Formula, Space group, Theory, Unit cell volume [Å³], Number of formula units Z
BaPtO3 (barium platinum oxide), Cmcm, SevenNet-l3i5 (machine-learned potential), 285.0, 4